body-centered cubic metallic silver by DFT (LDA) => unit cell volume (2 atoms) 32.26 Å³
Al2NiRh in Cm, #8 by MACE-MPA-0 (machine-learned potential) => unit cell volume 105.2 Å³, number of formula units Z 2
As3BiCd2Sn2 in C2, #5 by r2SCANh => unit cell volume (Z = 2) 484.1 Å³, volume per atom 30.26 Å³
Cu2In2O5 in P63/mmc by MACE-MPA-0 (machine-learned potential) => unit cell volume 236.9 Å³, number of atoms in the cell 18
baria (BaO) in I-43d, #220 by DFT (r2SCAN) => unit cell volume 594.2 Å³, number of atoms in the cell 24
tetragonal As2BaNi2 by DFT (PBEsol) => unit cell volume (10 atoms) 192.8 Å³
Mn5Ga3 in Cmmm by DFT (r2SCAN) => unit cell volume 226.6 Å³, number of atoms in the cell 16, volume per atom 14.16 Å³
Sn6S5Se in P-3m1 by DFT (PBEsol) => unit cell volume 288.9 Å³, number of formula units Z 1
MgO4Zn3 in Amm2, #38 by PET-OMat-S (machine-learned potential) => unit cell volume 197.6 Å³, number of formula units Z 2
CsMnO2 in I-42d by DFT (r2SCAN) => unit cell volume 300.0 Å³, number of formula units Z 4, volume per atom 18.75 Å³
F11Rb2Sc3 in P21/m, #11 by DFT (r2SCAN) => unit cell volume 487.4 Å³, number of formula units Z 2
Cd2SeTe in P3m1 by PET-MAD-S 1.6 (machine-learned potential) => unit cell volume (4 atoms) 128.2 Å³